First-principles data

According to DFT-r2SCAN, titanium monosulfide (TiS) in Pnma has an Im ε$_{inter}$ at ħω = 3 eV of 8.2 and an Im ε$_{inter}$ at ħω = 5 eV of 6.0.
At the DFT-r2SCAN level, a statistically disordered mixed crystal of Gd$_{0.25}$Sc$_{1.75}$O$_3$ in Ia-3 shows a mean magnitude of m$_s$(Gd) inside atomic spheres of 6.82 Bohr magnetons.